At the DFT (r2SCAN) level, Sc₂Se₂Te [Immm] shows a distance from scandium to the furthest atom in its first coordination sphere of 2.913 angstrom.